- Ti-W-Mo-Al compound TiWMoAl (F-43m): SevenNet-l3i5 (machine-learned potential) volume of the conventional unit cell 251.0 Å³, number of formula units Z 4
- AlBP2 (P-6m2): r2SCAN+rVV10 conventional cell volume (Z = 1) 83.85 Å³
- RbAsF6 (R-3): PBE unit cell volume (hexagonal axes) 585.4 Å³, number of atoms in the cell 24
- palladium selenide (Pd4Se) (P-42_1c): r2SCAN conventional cell volume 158.2 Å³, number of formula units Z 2
- rubidium lead oxide (Rb2PbO3) (Cmc2_1): PET-OMat-S (machine-learned potential) unit-cell volume (24 atoms) 514.5 Å³
- Ti5Re3 (P4/mmm): LDA unit cell volume 119.3 Å³, number of atoms in the cell 8
- molybdenum oxide (MoO) (I4_1/amd): r2SCAN cell volume (Z = 48) 1165 Å³
- Ga2CaSi2As2 (R-3m): r2SCAN+rVV10 conventional cell volume (hexagonal axes) 458.4 Å³, number of formula units Z 3
- Nb2MoRu9 (P-3m1): HSE06 unit cell volume (Z = 1) 168.9 Å³
- copper fluoride (CuF) (F-43m): HSEsol volume of the conventional unit cell 109.1 Å³, number of formula units Z 4, volume per atom 13.64 Å³
- strontium calcium titanium oxide (SrCa3Ti4O12) (Pm): HSE06 conventional cell volume 226.0 Å³, number of formula units Z 1, volume per atom 11.30 Å³
- GeSi2O2 (P4_2/mcm): r2SCAN unit cell volume 354.0 Å³, number of formula units Z 4
- lutetium lead carbide (Lu2PbC) (P6_3/mmc): r2SCAN unit-cell volume 168.0 Å³, number of formula units Z 2, volume per atom 21.00 Å³
- ThLi2GeS4 (P2/m): HSE06 cell volume V 166.4 Å³, number of formula units Z 1
- HfZrCN (P3m1): PET-MAD-S 1.6 (machine-learned potential) unit-cell volume 49.08 Å³, number of formula units Z 1, volume per atom 12.27 Å³
- Li-Rh-Ga compound Li2RhGa (F-43m): r2SCAN volume of the conventional unit cell (Z = 4) 209.8 Å³
- Al-Y-Ag compound AlYAg2 (Fm-3m): r2SCAN volume of the unit cell (16 atoms) 314.3 Å³
- barium copper sulfide (Ba2Cu3S5) (Cmmm): PBEsol unit cell volume (Z = 2) 460.5 Å³
- ZrInSe (P4/nmm): r2SCAN unit cell volume 131.2 Å³, number of atoms in the cell 6
- D88 Mo5Si3: PBE cell volume 233.8 Å³, number of atoms in the cell 16
- manganese iron osmium oxide (Mn2FeOsO6) (R3): r2SCAN+U conventional cell volume (hexagonal axes) 325.2 Å³, number of formula units Z 3, volume per atom 10.84 Å³
- ZnSiO3 (C2/m): PBEsol unit-cell volume (Z = 4) 184.5 Å³
- PbRbSbBr6 (P312): PBEsol cell volume V 359.0 Å³, number of atoms in the cell 9
- Ga2BaAs2O7 (R32): HSE06 unit-cell volume (hexagonal axes) 626.6 Å³, number of atoms in the cell 36
- rubidium thallium telluride (RbTlTe) (Pnma): r2SCAN+rVV10 unit cell volume 469.6 Å³, number of atoms in the cell 12
- niobium germanide (Nb2Ge) (Pnma): r2SCAN volume of the conventional unit cell 205.4 Å³, number of atoms in the cell 12, volume per atom 17.12 Å³
- SrZn2Sb2 (P-3m1): SevenNet-0 (machine-learned potential) cell volume 140.2 Å³, number of formula units Z 1, volume per atom 28.03 Å³
- cobalt lithium copper oxide (Co2LiCuO8) (Immm): PBEsol volume of the unit cell 218.2 Å³, number of formula units Z 2
- Na8Rb2Cs2As3P (Fmm2): SevenNet-0 (machine-learned potential) (remark: doubtful: it relaxed to a cell whose proportions differ from the given one's by over 8%) volume of the conventional unit cell 2181 Å³, number of atoms in the cell 64
- Mo4Dy2LiKO16 (C2/c): r2SCAN+rVV10 conventional cell volume 1229 Å³, number of formula units Z 4, volume per atom 12.80 Å³
- Ba-Zn compound Ba2Zn (C2/m): SG4 unit cell volume 243.1 Å³, number of atoms in the cell 6, volume per atom 40.51 Å³
- Ti2Mn4AlSi (P4/mmm): r2SCAN unit cell volume (Z = 1) 107.0 Å³